{"formula": "Pd₈Ga₂Si", "sg": "#12", "xc": "r2SCAN meta-GGA", "minimum Pd–Si interatomic distance [Å]": 2.38, "minimum Pd–Ga interatomic distance [Å]": 2.47}
{"formula": "C₁₂H₁₂ClCuN₄O₄S₄", "sg": "#2", "xc": "r2SCAN+rVV10", "minimum C–H interatomic distance [Å]": 1.09, "minimum C–N interatomic distance [Å]": 1.16, "nearest-neighbour C–C distance [Å]": 1.40, "minimum O–Cl interatomic distance [Å]": 1.45, "minimum C–S interatomic distance [Å]": 1.71, "minimum Cu–N interatomic distance [Å]": 1.93}
{"formula": "SrPd₂In₂", "sg": "#139", "xc": "r2SCAN meta-GGA", "minimum Pd–In interatomic distance [Å]": 2.64, "minimum Sr–Pd interatomic distance [Å]": 3.45}
{"formula": "TlBiOSe", "sg": "#129", "xc": "r2SCAN+rVV10", "minimum Bi–O interatomic distance [Å]": 2.31, "minimum Tl–Se interatomic distance [Å]": 3.20}
{"formula": "CoNi₂Al₄", "sg": "#166", "xc": "r2SCAN meta-GGA", "minimum Ni–Al interatomic distance [Å]": 2.41, "minimum Co–Al interatomic distance [Å]": 2.47}
{"formula": "Ti₃CoAl₂C", "sg": "#227", "xc": "r2SCAN meta-GGA", "minimum Ti–C interatomic distance [Å]": 2.16, "minimum Co–Al interatomic distance [Å]": 2.46}
{"formula": "UOIBr", "sg": "#7", "xc": "r2SCAN+rVV10", "minimum U–O interatomic distance [Å]": 2.08, "minimum U–Br interatomic distance [Å]": 3.01, "minimum U–I interatomic distance [Å]": 3.19}
{"formula": "Sc4RhInGa2", "sg": "R-3m", "xc": "r2SCAN meta-GGA", "minimum Sc–Rh interatomic distance [Å]": 2.72, "minimum Sc–Ga interatomic distance [Å]": 2.82, "minimum Sc–In interatomic distance [Å]": 2.99}
{"formula": "Ca₂NiPt₃Al₄", "sg": "#115", "xc": "r2SCAN meta-GGA", "minimum Ni–Al interatomic distance [Å]": 2.44, "minimum Pt–Al interatomic distance [Å]": 2.44, "minimum Ca–Pt interatomic distance [Å]": 3.23}
{"formula": "CsHgVBr₆", "sg": "#5", "xc": "r2SCAN+U+rVV10", "minimum V–Br interatomic distance [Å]": 2.51, "minimum Hg–Br interatomic distance [Å]": 2.75, "minimum Cs–Br interatomic distance [Å]": 3.55}
{"formula": "ZrPd₇As₂", "sg": "#139", "xc": "r2SCAN meta-GGA", "minimum Pd–As interatomic distance [Å]": 2.53, "nearest-neighbour Pd–Pd distance [Å]": 2.83, "minimum Zr–Pd interatomic distance [Å]": 2.83}
{"formula": "Zr₃Cu₄Si₄", "sg": "#71", "xc": "r2SCAN meta-GGA", "minimum Cu–Si interatomic distance [Å]": 2.21, "minimum Zr–Si interatomic distance [Å]": 2.87}
{"formula": "Ba6Zn2N", "sg": "P21/c", "xc": "r2SCAN meta-GGA", "minimum Ba–N interatomic distance [Å]": 2.70, "minimum Ba–Zn interatomic distance [Å]": 3.44}
{"formula": "Zr₆PtSi₂", "sg": "#189", "xc": "r2SCAN meta-GGA", "minimum Zr–Pt interatomic distance [Å]": 2.70, "minimum Zr–Si interatomic distance [Å]": 2.83}
{"formula": "Ca₂Ru₃O₈", "sg": "#12", "xc": "r2SCAN meta-GGA", "minimum Ru–O interatomic distance [Å]": 1.96, "minimum Ca–O interatomic distance [Å]": 2.30}
{"formula": "BaPtSi", "sg": "P213", "xc": "r2SCAN meta-GGA", "minimum Pt–Si interatomic distance [Å]": 2.39, "minimum Ba–Pt interatomic distance [Å]": 3.11}
{"formula": "RbCuRuCl₆", "sg": "#5", "xc": "r2SCAN+rVV10", "minimum Ru–Cl interatomic distance [Å]": 2.31, "minimum Cu–Cl interatomic distance [Å]": 2.32, "minimum Rb–Cl interatomic distance [Å]": 3.21}
{"formula": "AgCo4Se8", "sg": "F-43m", "xc": "r2SCAN meta-GGA", "minimum Co–Se interatomic distance [Å]": 2.36, "minimum Ag–Se interatomic distance [Å]": 2.48}
{"formula": "Ru₂TaAl", "sg": "#123", "xc": "r2SCAN meta-GGA", "minimum Ru–Al interatomic distance [Å]": 2.66, "minimum Ru–Ta interatomic distance [Å]": 2.66}
{"formula": "RbBCl4", "sg": "P-421c", "xc": "r2SCAN+rVV10", "minimum B–Cl interatomic distance [Å]": 1.86, "minimum Rb–Cl interatomic distance [Å]": 3.38}
{"formula": "AuClF₂", "sg": "#52", "xc": "r2SCAN+rVV10", "minimum Au–F interatomic distance [Å]": 1.93, "minimum Au–Cl interatomic distance [Å]": 2.29}
{"formula": "CeB₂C₂", "sg": "#127", "xc": "r2SCAN meta-GGA", "minimum B–C interatomic distance [Å]": 1.53, "minimum Ce–C interatomic distance [Å]": 2.78}
{"formula": "Ca₂Ni₄ZnGa₃", "sg": "#115", "xc": "r2SCAN meta-GGA", "minimum Ni–Ga interatomic distance [Å]": 2.37, "minimum Ni–Zn interatomic distance [Å]": 2.42, "minimum Ca–Ni interatomic distance [Å]": 3.13}
{"formula": "CaY₃Pd₄", "sg": "#123", "xc": "r2SCAN meta-GGA", "minimum Y–Pd interatomic distance [Å]": 2.99, "minimum Ca–Pd interatomic distance [Å]": 3.07}